{"compound": "Sc2AlC2", "space_group": "I4/mmm", "method": "PET-OMAD-S (machine-learned potential)", "shear modulus (Hill average) [GPa]": 98.00, "Young's modulus (Hill average) [GPa]": 233.7, "elastic constant C11 [GPa]": 240.6, "elastic constant C12 [GPa]": 74.62, "elastic constant C13 [GPa]": 47.35, "elastic constant C33 [GPa]": 324.9}